DFT results

At the r2SCAN+U level, triclinic MnTlLi₂Cl₈ (P-1) shows a net magnetization of 0.3 μB per atom.

At the r2SCAN+rVV10 with HSE06 band edges level, ZnSiN₂(010) on top of BeSe(100) shows a valence band offset (film relative to the substrate) of -0.95 eV and a conduction band offset (film relative to the substrate) of 0.60 eV.